crystal, symmetry, theory, magnetic anisotropy energy density [MJ/m³], E_MAE [meV per magnetic atom], spin-only magnetisation [T]
lanthanum zinc ruthenium oxide La₂ZnRuO₆, R3̄, r2SCAN + SOC, -5.15, -4.0, 0.19